With r²SCAN, we obtain for orthorhombic Sn2Cu4Sc3Si2 [Immm, No. 71] a Sc 3d partial density of states at the Fermi level per eV per Sc atom of 0.34, a Cu 3d partial density of states at the Fermi level per eV per Cu atom of 0.069, a Sn 5s partial density of states at the Fermi level per eV per Sn atom of 0.004, a Sn 5p partial density of states at the Fermi level per eV per Sn atom of 0.090 and a Si 3p partial density of states at the Fermi level per eV per Si atom of 0.22.
Calculations on orthorhombic Ga2MoTi8 [Immm, No. 71] with r²SCAN yield a Ti 3d partial density of states at the Fermi level per eV per Ti atom of 0.90, a Mo 4d partial density of states at the Fermi level per eV per Mo atom of 0.23, a Ga 4s partial density of states at the Fermi level per eV per Ga atom of 0.013 and a Ga 4p partial density of states at the Fermi level per eV per Ga atom of 0.16.
With r²SCAN, we obtain for tetragonal PtIrNi6 [P4/mmm, No. 123] a Ni 3d partial density of states at the Fermi level per eV per Ni atom of 1.33, an Ir 5d partial density of states at the Fermi level per eV per Ir atom of 0.96 and a Pt 5d partial density of states at the Fermi level per eV per Pt atom of 0.69.
Calculations on tetragonal ZnPt6Cr [P4/mmm, No. 123] with r²SCAN yield a Cr 3d partial density of states at the Fermi level per eV per Cr atom of 2.64, a Pt 5d partial density of states at the Fermi level per eV per Pt atom of 1.05 and a Zn 3d partial density of states at the Fermi level per eV per Zn atom of 0.013.
Calculations on Hf2AsPS2 [Imm2] with r²SCAN yield a Hf 5d partial density of states at the Fermi level per eV per Hf atom of 0.26, an As 4s partial density of states at the Fermi level per eV per As atom of 0.005, an As 4p partial density of states at the Fermi level per eV per As atom of 0.13, a P 3p partial density of states at the Fermi level per eV per P atom of 0.11 and a S 3p partial density of states at the Fermi level per eV per S atom of 0.045.
Calculations on cubic PdCaBa3 [Pm-3m, No. 221] with r²SCAN yield a Ba 5d partial density of states at the Fermi level per eV per Ba atom of 0.67, a Ca 3d partial density of states at the Fermi level per eV per Ca atom of 0.51 and a Pd 4d partial density of states at the Fermi level per eV per Pd atom of 0.032.
With r²SCAN, we obtain for orthorhombic Au3LaCa2 [Cmmm, No. 65] a Ca 3d partial density of states at the Fermi level per eV per Ca atom of 0.44, a La 5d partial density of states at the Fermi level per eV per La atom of 0.97, a La 4f partial density of states at the Fermi level per eV per La atom of 0.13 and an Au 5d partial density of states at the Fermi level per eV per Au atom of 0.064.
Calculations on cubic TaTi3Sr4O12 [Im-3m, No. 229] with r²SCAN+U yield a Sr 4d partial density of states at the Fermi level per eV per Sr atom of 0.022, a Ti 3d partial density of states at the Fermi level per eV per Ti atom of 0.78, a Ta 5d partial density of states at the Fermi level per eV per Ta atom of 0.39 and an O 2p partial density of states at the Fermi level per eV per O atom of 0.016.
Calculations on monoclinic La5SrP6 [C2/m, No. 12] with r²SCAN+rVV10 yield a Sr 4d partial density of states at the Fermi level per eV per Sr atom of 0.22, a La 5d partial density of states at the Fermi level per eV per La atom of 0.15, a La 4f partial density of states at the Fermi level per eV per La atom of 0.12 and a P 3p partial density of states at the Fermi level per eV per P atom of 0.93.
Calculations on monoclinic Au6Cu2Ge [C2/m, No. 12] with r²SCAN yield a Cu 3d partial density of states at the Fermi level per eV per Cu atom of 0.10, an Au 5d partial density of states at the Fermi level per eV per Au atom of 0.092, a Ge 4s partial density of states at the Fermi level per eV per Ge atom of 0.092 and a Ge 4p partial density of states at the Fermi level per eV per Ge atom of 0.52.
Calculations on cubic Sn2Mg6N [Fm-3m, No. 225] with r²SCAN yield a Sn 5s partial density of states at the Fermi level per eV per Sn atom of 0.009, a Sn 5p partial density of states at the Fermi level per eV per Sn atom of 1.01 and a N 2p partial density of states at the Fermi level per eV per N atom of 0.17.
Calculations on trigonal Bi3AmCe2 [P-3m1, No. 164] with r²SCAN+rVV10 yield a Ce 5d partial density of states at the Fermi level per eV per Ce atom of 0.17, a Ce 4f partial density of states at the Fermi level per eV per Ce atom of 2.41, an Am 6d partial density of states at the Fermi level per eV per Am atom of 0.16, an Am 5f partial density of states at the Fermi level per eV per Am atom of 1.46, a Bi 6s partial density of states at the Fermi level per eV per Bi atom of 0.004 and a Bi 6p partial density of states at the Fermi level per eV per Bi atom of 0.26.
Calculations on orthorhombic BiIn2Au2 [Cmc2_1, No. 36] with r²SCAN yield an Au 5d partial density of states at the Fermi level per eV per Au atom of 0.071, an In 5s partial density of states at the Fermi level per eV per In atom of 0.13, an In 5p partial density of states at the Fermi level per eV per In atom of 0.28, a Bi 6s partial density of states at the Fermi level per eV per Bi atom of 0.034 and a Bi 6p partial density of states at the Fermi level per eV per Bi atom of 0.47.
Calculations on monoclinic Al22Y3La3 [Cm, No. 8] with r²SCAN yield a La 5d partial density of states at the Fermi level per eV per La atom of 0.35, a La 4f partial density of states at the Fermi level per eV per La atom of 0.13, an Y 4d partial density of states at the Fermi level per eV per Y atom of 0.37 and an Al 3p partial density of states at the Fermi level per eV per Al atom of 0.18.
Calculations on orthorhombic Pd2Rh3Nb3 [Immm, No. 71] with r²SCAN yield a Nb 4d partial density of states at the Fermi level per eV per Nb atom of 0.88, a Rh 4d partial density of states at the Fermi level per eV per Rh atom of 0.58 and a Pd 4d partial density of states at the Fermi level per eV per Pd atom of 0.27.
Calculations on tetragonal Pt7ScCa2Si3 [I-4m2, No. 119] with r²SCAN yield a Ca 3d partial density of states at the Fermi level per eV per Ca atom of 0.17, a Sc 3d partial density of states at the Fermi level per eV per Sc atom of 0.15, a Pt 5d partial density of states at the Fermi level per eV per Pt atom of 0.13 and a Si 3p partial density of states at the Fermi level per eV per Si atom of 0.38.
With r²SCAN, we obtain for tetragonal Zn3AgZr4 [P4/mmm, No. 123] a Zr 4d partial density of states at the Fermi level per eV per Zr atom of 1.50, an Ag 4d partial density of states at the Fermi level per eV per Ag atom of 0.26 and a Zn 3d partial density of states at the Fermi level per eV per Zn atom of 0.013.
With r²SCAN, we obtain for Ba2Mg15Zn2 [R-3m] a Ba 5d partial density of states at the Fermi level per eV per Ba atom of 1.30 and a Zn 3d partial density of states at the Fermi level per eV per Zn atom of 0.003.
Calculations on monoclinic Mn2Se3S [Pm, No. 6] with r²SCAN+rVV10 yield a Mn 3d partial density of states at the Fermi level per eV per Mn atom of 0.18, a Se 4p partial density of states at the Fermi level per eV per Se atom of 0.26 and a S 3p partial density of states at the Fermi level per eV per S atom of 0.23.
With r²SCAN+rVV10, we obtain for 3R-Ta2CS2 [R-3m] a Ta 5d partial density of states at the Fermi level per eV per Ta atom of 0.38, a C 2p partial density of states at the Fermi level per eV per C atom of 0.12 and a S 3p partial density of states at the Fermi level per eV per S atom of 0.23.
With r²SCAN, we obtain for monoclinic Ru3WTa6 [P2_1/m, No. 11] a Ta 5d partial density of states at the Fermi level per eV per Ta atom of 0.27, a W 5d partial density of states at the Fermi level per eV per W atom of 0.33 and a Ru 4d partial density of states at the Fermi level per eV per Ru atom of 0.25.
With r²SCAN, we obtain for orthorhombic ZnRu6Hf5 [Immm, No. 71] a Hf 5d partial density of states at the Fermi level per eV per Hf atom of 0.30, a Ru 4d partial density of states at the Fermi level per eV per Ru atom of 0.33 and a Zn 3d partial density of states at the Fermi level per eV per Zn atom of 0.024.
Calculations on orthorhombic FeMnSc [Imma, No. 74] with r²SCAN yield a Sc 3d partial density of states at the Fermi level per eV per Sc atom of 0.88, a Mn 3d partial density of states at the Fermi level per eV per Mn atom of 0.77 and a Fe 3d partial density of states at the Fermi level per eV per Fe atom of 0.83.
With r²SCAN, we obtain for PtMn3N antiperovskite a Mn 3d partial density of states at the Fermi level per eV per Mn atom of 0.37, a Pt 5d partial density of states at the Fermi level per eV per Pt atom of 0.24 and a N 2p partial density of states at the Fermi level per eV per N atom of 0.069.